First-principles data

PBEsol predicts that CdK$_3$H$_5$ (I4/mcm) has a volume of the unit cell (Z = 4) of 654.2 Å³. PBEsol gives Zr$_2$PbBaO$_6$ (Imm2) a volume of the unit cell (20 atoms) of 290.6 Å³. r2SCAN gives YPb2 (P21/m) a volume of the unit cell of 171.3 Å³ and a number of formula units Z of 2. r²SCAN+U gives Mn$_2$NiCl$_6$ (C2/m) a volume of the unit cell (18 atoms) of 391.1 Å³ and a volume per atom of 21.73 Å³.